First-principles data

TeSO$_4$ in C2/c by SevenNet-l3i5+D3(BJ) (machine-learned potential) -> volume per atom 19.6 Å³ per atom
sodium thorium titanium telluride (Na$_3$ThTi$_2$Te$_6$) in C2/m by r2SCAN+rVV10 -> valence-band effective DOS at 300 K 6e+19 cm⁻³, E(VB) − E(VB−1) in the spin channel of the valence-band maximum 0.23 eV, ΔE to VB top of opposite spin 0.91 eV
intermetallic NbMoCo in Fddd by r2SCAN meta-GGA -> absorption cross section per unit volume of a small sphere in water from 400 to 700 nm 9.1 μm²/μm³, absorption cross section per unit volume of a small sphere in water from 700 to 1350 nm 3.2 μm²/μm³
tantalum molybdenum oxide (TaMo$_2$O$_8$) in P$\bar{3}$m1 by r2SCAN+rVV10 -> density 4.965 g/cm3, avg. NN distance r$_{NN}$ 1.789 Å, cell parameter a 5.745 Å, unit-cell parameter c 5.861 Å, mean distance between the tantalum site and the 6 closest atoms 1.976 Å
AgBi(CO$_3$)$_2$ in C2/c by r2SCAN meta-GGA -> max. polar LO freq. 1626 cm-1
copper rhodium selenide (CuRh$_2$Se$_4$) in Fd$\bar{3}$m by r2SCAN+rVV10 -> signed spin polarisation of the current (majority +, minority −) 0.00 %, root mean square Fermi velocity 1.87 10⁵ m/s, smallest principal plasma frequency 1.93 eV, ρλ figure of merit 26.8 10⁻¹⁶ Ω m², best-axis ρλ product 26.8 10⁻¹⁶ Ω m², ρλ along the worst axis 26.8 10⁻¹⁶ Ω m²
AlAsSiS in P3m1 by r2SCAN+rVV10 -> volume per atom 22.6 Å³ per atom
lanthanum cobalt silicide (LaCoSi) in P4/nmm by DFT (PBEsol) (remark: without LO-TO splitting) -> ω$_{max}$(Γ) 363 cm-1
TaV2InC2 in P63/mmc by r2SCAN meta-GGA -> bulk modulus B 181 GPa
intermetallic Pt$_4$Sn in I4/m by r2SCAN meta-GGA -> EFG V$_{zz}$ (Sn) 1.74 ×10²¹ V/m², Sn quadrupolar asymmetry parameter η$_Q$ 0.00
strontium tantalum oxide (Sr$_3$Ta$_4$O$_{12}$) in Im$\bar{3}$ by r2SCAN meta-GGA (remark: without scattering by electrons; metallic, and in good metals electrons carry most of the heat; the lattice part leaves out scattering by electrons, so may be too high) -> electronic thermal conductivity from the Wiedemann–Franz law at 300 K 52.00 W/(m·K), κ$_{lat}$ along the a axis at 300 K from the phonon Boltzmann equation in r2SCAN 6.53 W/(m·K), b-axis κ$_l$ at T = 300 K obtained by solving the BTE with the r²SCAN functional 6.53 W/(m·K), κ$_L$,c(300 K) from DFT (r2SCAN) + phonon BTE 6.53 W/(m·K), r2SCAN-BTE orientationally averaged lattice thermal conductivity at 300 K in the isotopically pure limit 6.54 W/(m·K), r2SCAN-BTE phonon thermal conductivity at 300 K, maximised over all directions 6.53 W/(m·K)
calcium scandium oxide (Ca$_2$Sc$_2$O$_5$) in P4/mmm by r2SCAN meta-GGA (remark: without LO-TO splitting) -> ω$_{max}$(Γ) 794 cm-1
iron bismuth fluoride (FeBi$_2$F$_8$) in C2/m by HISS -> highest spin moment of any atom 3.609 Bohr magnetons
bismuth pentafluoride in I4/m by r2SCAN+rVV10 -> EFG V$_{zz}$ (Bi) 67.6 ×10²¹ V/m², Bi quadrupolar asymmetry parameter η$_Q$ 0.00, absolute value of eQV_zz/h at the bismuth nucleus 690 MHz, highest nuclear quadrupole resonance frequency of bismuth 115 MHz
intermetallic Sc$_3$AuGa$_2$ in P4/mmm by r2SCAN meta-GGA -> unscreened Drude plasma frequency ħω_p 3.44 eV, minimum Drude plasma frequency over polarization directions 2.76 eV, lowest plasmon excitation energy 13.46 eV, Q$_{LSP}$ (−ε′/ε″) at 633 nm 0.13, solar absorptance of an opaque sample 42 %, luminous transmittance T$_{lum}$ for a 10 nm thin film 25 %
ordered Cd$_{0.8}$Hg$_{0.2}$S$_{0.6}$Te$_{0.4}$ in R3m, applied [11$\bar{2}$0]–[1$\bar{1}$00] shear of +6.75% by BEEF-vdW -> E$_{strain}$ 6.436 meV atom⁻¹, shear stress 1.018 GPa